First-principles data

Within HSE06, LiScPdSn (No. 216) is found to have a calculated band gap of 0.6 eV.
HfZrSn2O6 (No. 166) was studied in r²SCAN+rVV10, where its E_f equals -2.6 eV/atom.
VCo2Pt (No. 119) was studied in r2SCAN, where its max. atomic moment equals 1.79 Bohr magnetons, its μ_0M_s equals 0.50 T and its modulus of the electron spin polarization P(EF) equals 28 %.
LaCrC2 (No. 38) was studied in r2SCAN, where its E_f equals -0.2 eV/atom.
TbPt4In (No. 216) was studied in r2SCAN, where its E_f equals -0.9 eV/atom.
Within PBEsol, BaAu2O4 (No. 88) (temperature: 300) is found to have a PBEsol phonon thermal conductivity in the c direction at 300 K from the Boltzmann transport equation of 11.92 W/(m·K).
KCu2NbS4 (Ama2) was studied in r²SCAN with spin–orbit coupling, where its σ/τ (undoped, 900 K) equals 7.7e-05 ×10¹⁸ per Ω m s.
Within r²SCAN+rVV10, K2U2VSe6 (No. 12) is found to have a magnetic moment per atom of 0.6 Bohr magnetons per atom.